Calculated properties

CsRbAgSb [Ama2]; PET-OMAD-S (machine-learned potential); cell volume V: 614.4 Å³; number of formula units Z: 4; volume per atom: 38.40 Å³
NaAgIn2S4 [#5]; PET-MAD-S 1.6+D3(BJ) (machine-learned potential); cell volume V (16 atoms): 401.4 Å³